Computed values

tetragonal Sc2GaAlN4 [P4/mmm, tetragonal]
functional: DFT-PBEsol
cell volume: 81.64 Å³
number of formula units Z: 1